Computed values

β-Ti3Au by DFT-r2SCAN → volume of the conventional unit cell 132.2 Å³, number of formula units Z 2, volume per atom 16.52 Å³
Mg6ZnCdO8 (space group Cm) by PW91 → conventional cell volume 413.8 Å³, number of atoms in the cell 32
C4H5BrN2O (space group P-1) by PET-MAD-S 1.6+D3(BJ) (machine-learned potential) → volume of the conventional unit cell (Z = 2) 280.1 Å³
NbO-type tungsten mononitride by DFT-r2SCAN → cell volume V (Z = 3) 68.95 Å³
Ti2GeN (space group P63/mmc) by AM05 → volume of the unit cell 99.64 Å³, number of formula units Z 2, volume per atom 12.46 Å³
PbSn2Se3 (space group Immm) by PET-OMat-S (machine-learned potential) → unit cell volume (12 atoms) 342.6 Å³
Rh3Ga (space group Pm-3m) by MACE-MPA-0 (machine-learned potential) → volume of the conventional unit cell 57.07 Å³, number of formula units Z 1
ScMgPd14 (space group P4/mmm) by DFT-r2SCAN → unit cell volume 242.7 Å³, number of atoms in the cell 16